BiBaS2F (space group P4/nmm)
functional: r2SCAN shifted to the HSE06 gap with spin–orbit coupling
refractive index extrapolated to infinite wavelength: 3.44
ion-clamped dielectric constant: 11.8
RI at 589 nm: 3.68
birefringence Δn at long wavelengths: 1.213
birefringence at 589 nm: 1.198
direct optical absorption onset E_onset at 1 μm⁻¹: 0.85 eV

LaPb2TlBr8 (space group P2/m)
functional: r2SCAN shifted to the HSE06 gap with spin–orbit coupling
refractive index extrapolated to infinite wavelength: 2.08
ion-clamped dielectric constant: 4.33
RI at 589 nm: 2.19
birefringence Δn at long wavelengths: 0.058
birefringence at 589 nm: 0.057
ν_d: 12

strontium metavanadate (SrV2O6) (space group C2/m)
functional: r2SCAN shifted to the HSE06 gap
refractive index extrapolated to infinite wavelength: 2.16
ion-clamped dielectric constant: 4.65
RI at 589 nm: 2.24
birefringence Δn at long wavelengths: 0.172
birefringence at 589 nm: 0.199
ν_d: 18

CdPbCs2O4 (space group I-4)
functional: r2SCAN shifted to the HSE06 gap
refractive index extrapolated to infinite wavelength: 1.98
ion-clamped dielectric constant: 3.91
RI at 589 nm: 2.13
birefringence Δn at long wavelengths: 0.064
birefringence at 589 nm: 0.009
direct optical absorption onset E_onset at 1 μm⁻¹: 2.37 eV

ZnYKBr6 (space group P-31c)
functional: r2SCAN+rVV10 shifted to the HSE06 gap
refractive index extrapolated to infinite wavelength: 1.82
ion-clamped dielectric constant: 3.31
RI at 589 nm: 1.86
birefringence Δn at long wavelengths: 0.032
birefringence at 589 nm: 0.038
ν_d: 28

BaCdSe2O8 (space group R-3)
functional: r2SCAN shifted to the HSE06 gap
refractive index extrapolated to infinite wavelength: 1.77
ion-clamped dielectric constant: 3.15
RI at 589 nm: 1.80
birefringence Δn at long wavelengths: 0.030
birefringence at 589 nm: 0.032
ν_d: 50

UTl3I2F6 (space group C2/m)
functional: r2SCAN+U shifted to the HSE06 gap
refractive index extrapolated to infinite wavelength: 1.90
ion-clamped dielectric constant: 3.61
RI at 589 nm: 2.01
birefringence Δn at long wavelengths: 0.178
birefringence at 589 nm: 0.231
direct optical absorption onset E_onset at 1 μm⁻¹: 2.41 eV

NbMnO4 (space group C2/m)
functional: r2SCAN+U shifted to the HSE06 gap
refractive index extrapolated to infinite wavelength: 2.15
ion-clamped dielectric constant: 4.62
RI at 589 nm: 2.28
birefringence Δn at long wavelengths: 0.163
birefringence at 589 nm: 0.350
direct optical absorption onset E_onset at 1 μm⁻¹: 2.55 eV